Simulation summary

Task: estimate the HSE06 + spin-orbit coupling result for rhombohedral Bi1 Sb1 Te3 (space group R3m, #160).
Answer: thermopower S (undoped, a direction, 600 K) -5 μV K⁻¹, Seebeck tensor component Scc at 300 K without doping 195 μV K⁻¹, Seebeck tensor component Scc at 600 K without doping 190 μV K⁻¹ and Seebeck tensor component Scc at 900 K without doping 171 μV K⁻¹